crystal  space group  case  functional  remark  result  experiment
trigonal InAlIrO6  P-31c  -  r2SCAN  -  Curie Weiss temperature -469 K  -
triclinic VSb3(PO4)6  P1  -  r2SCAN+U  -  nearest neighbours (P–O) 1.48 Å; nearest neighbours (Sb–O) 1.96 Å; nearest neighbours (V–O) 1.97 Å  -
tetragonal YAuNiGe2  I-4m2  -  HSE06  -  density of states within about 0.2 eV of the Fermi level 0.297 states/eV per atom  -
rhombohedral LaBN2  R-3c  -  r2SCAN  -  electrons per atom (filled shells, N 2p) 4.0; band centre from the valence band top (filled shells, N 2p) -2.41 eV  -
tetragonal Hf2Ni9Cu  P4/mmm  -  r2SCAN  -  energy of formation -0.3 eV per atom  -
L21 ScCu2Al  -  -  PBEsol  -  volume 14 Å³ per atom  -
trigonal Rb3NaMo2O8  P-3m1  -  r2SCAN  -  density 3.88 g/cm³; energy above competing phases -3 meV/atom; cohesive energy 4.93 eV/atom  -
orthorhombic HfTa2C2  Immm  -  PBEsol  -  lowest optical phonon at the zone centre (negative if imaginary) 122.3 cm⁻¹  -
α-HgI2  P42/nmc  -  HSE06  -  electronic permittivity 5.14; refractive index 2.27; birefringence 0.095; reflectance below the gap 0.150; electronic polarisability 16.7 Å³ per formula unit  refractive index = 2.5 (at 589 nm), size of the birefringence = 0.293 (tetragonal, at 589 nm)
La3Ta0.5Sb0.5O7  Cmcm  random mixed crystal  r2SCAN  -  mixing energy -0.3 meV/atom; interaction parameter -0.014 eV per shared site; density 6.83 g/cm³; volume above Vegard's law 0.1 %  -
BaLaI5  C2/c  -  PET-MAD-S 1.6 (machine-learned potential)  -  volume 41 Å³ per atom  -
orthorhombic Na3LiP2O7  C2221  evaluated at temperature T = 300 K  r2SCAN  -  frequency below which heat is carried (90%) 455 cm-1  -
BaS (100)/ferroelectric orthorhombic ZrO2 (100)  -  -  r2SCAN+rVV10  -  work of separation 0.857 J/m²; shortest distance across 2.46 Å; interface dipole -1.77 eV  -
trigonal Cd4Hg2SSe5  P3m1  -  HSE06  -  computed smallest direct gap 0.796 eV  -
hexagonal Ca5Rh19P12  P-62m  -  r2SCAN  -  plasma frequency 1.46 eV; rms Fermi velocity 1.33 ×10⁵ m/s; resistivity times mean free path 36.8 ×10⁻¹⁶ Ω m²; lowest plasma frequency 0.98 eV; highest plasma frequency 2.11 eV; resistivity times mean free path along best axis 18.4 ×10⁻¹⁶ Ω m²  -
orthorhombic NiAl3O5  Pmmm  -  r2SCAN+U  -  volume 11 Å³ per atom  -
orthorhombic LiMgInO3  Imm2  -  HSE06  -  computed least direct gap 4.61 eV; computed band gap with spin-orbit coupling 4.27 eV  -
rhombohedral LaNiO3  R-3c  under biaxial strain of -1.5% in the (0001) plane  r2SCAN+SOC  -  density of states within about 0.2 eV of the Fermi level 0.278 states/eV per atom; energy relative to the unstrained cell 5.215 meV/atom; mean in-plane stress, positive in tension -5.058 GPa  -
monoclinic CuSbTe  C2/m  -  optB86b-vdW  -  energy of formation 0.1 eV per atom  -
tetragonal AgCd2AlSe4  I-42m  -  optB88-vdW  -  energy of formation -0.6 eV per atom  -
trigonal Mg3Pd4Sn2  P-3m1  -  r2SCAN  -  absorption of a small sphere in water (400 to 700 nm) 27 μm²/μm³; absorption of a small sphere in water (700 to 1350 nm) 4.0 μm²/μm³  -
Ag2Sb2TeSe  P21/c  2 + 2 superlattice  r2SCAN  doubtful: the gap is so narrow that the bands may be crossed or inverted  computed band gap 0.1 eV  -
orthorhombic TiPt5  Cmmm  -  r2SCAN  -  reflectance (450 nm) 65 %; reflectance (550 nm) 66 %; reflectance (633 nm) 67 %; reflectance (650 nm) 66 %  -
cubic In7GaP8  F-43m  antisite P on the Ga sublattice (P_{Ga}), in the growth limit that most favours this defect  r2SCAN+rVV10 with HSE06 band edges  further charges may be stable  formation energy with Fermi level at valence band top (charge +2) 0.25 eV; formation energy with Fermi level at valence band top (charge +1) 0.88 eV; formation energy with Fermi level at valence band top (charge 0) 1.73 eV  -
HfTiMnAu  P4mm  on the lattice of HfTiMnNi  HSE06  -  lowest optical phonon at the zone centre (negative if imaginary) 131.0 cm⁻¹  -
zincblende GaAs  F-43m  Ti-for-Ga substitution (Ti_{Ga}), in the growth limit that most favours this defect  r2SCAN with HSE06 band edges  -  formation energy with Fermi level at valence band top (charge +1) 1.18 eV; formation energy with Fermi level at valence band top (charge 0) 1.73 eV; formation energy with Fermi level at valence band top (charge -1) 2.90 eV  -
orthorhombic YWO4  Cmmm  -  PET-OMat-S (machine-learned potential)  -  lowest optical phonon at the zone centre (negative if imaginary) -51.28 cm⁻¹  -
P21/m V2O5(001) on P63/mmc Zr2N2S(0001)  -  -  r2SCAN+rVV10  -  work of separation 0.691 J/m²; shortest distance across 2.20 Å; interface dipole 1.74 eV  -
tetragonal Sr2Pd3PtBi4  P-4m2  -  r2SCAN+rVV10  -  absorption of a small sphere in water (400 to 700 nm) 26 μm²/μm³; absorption of a small sphere in water (700 to 1350 nm) 6.4 μm²/μm³  -
In  P63/mmc  -  r2SCAN  -  interband ε2 (0.5 eV) 184; interband ε2 (0.75 eV) 102; interband ε2 (1 eV) 80; interband ε2 (1.25 eV) 42; interband ε2 (1.5 eV) 27; interband ε2 (2 eV) 11  -
orthorhombic La2Pt3As  Fmmm  -  r2SCAN  -  interband ε2 (3 eV) 14; interband ε2 (5 eV) 8.7  -
monoclinic B5C6N5  Cm  -  r2SCAN+rVV10  -  volume 9 Å³ per atom  -